Computed values

formula, symmetry, case, theory, remark, result
m-HfO2, -, Si at the Hf position adjacent to Si at the Hf position, PBE0, -, (1+/0) level relative to the valence band maximum 1.31 eV; (0/2−) level relative to the valence band maximum 5.19 eV
Mg3Al2Si3O12, Ia-3d, "Mn on Mg's site, in the growth that favours it most", r2SCAN with HSE06 band edges, "Its formation energy is below zero at every Fermi level, so either the crystal takes up this defect in bulk, or a competing phase that would limit it isn't listed", formation energy ΔEf with the Fermi level at the center of the bandgap -0.20 eV
PbPa2O6, P-3m1, -, r2SCAN shifted to the HSE06 gap, -, n(E ⊥ c) at 589 nm 2.31; index of refraction along c at a wavelength of 589 nm 2.44
SrMn2Si2, I4/mmm, -, r2SCAN+SOC, -, magnetic anisotropy energy density 0.35 MJ/m³; magnetocrystalline anisotropy energy 0.10 meV per magnetic atom
TaRh3Al2, P4/mmm, -, r2SCAN meta-GGA, -, real part of the dielectric constant at a wavelength of 633 nm 1.4; imaginary part of the dielectric function at 633 nm 21
Gd3AsS5Cl2, Cc, -, r2SCAN meta-GGA, -, shortest As–S distance 2.26 Å; shortest Gd–S distance 2.74 Å; shortest Gd–Cl distance 2.78 Å
CsCo2P2, I4/mmm, -0.8% uniaxial strain along [001], PET-OMat-S (machine-learned potential), -, elastic strain energy 0.215 meV atom⁻¹; uniaxial stress (tension positive) -0.441 GPa
LiBr7, P-1, -, r2SCAN+rVV10, -, calculated band-gap energy 1.5 eV
Cu3O2F2, P2_1/c, -, r2SCAN meta-GGA, -, bulk/shear modulus ratio 2.82; vl 5.07 km/s; transverse sound velocity 2.49 km/s; average elastic wave velocity vm 2.80 km/s; θD 370 K; κ_min 1.1 W/m·K
ZnZr4N2S, P-6m2, -, r2SCAN meta-GGA, -, volume per atom 16 Å^3/atom
tetragonal CsAuBr3 perovskite, I4/mmm, -, r2SCAN0, -, volume per atom 36 Å^3/atom
Bi16HfZr7O40, Cm, -, r2SCANh, -, calculated band-gap energy 2.5 eV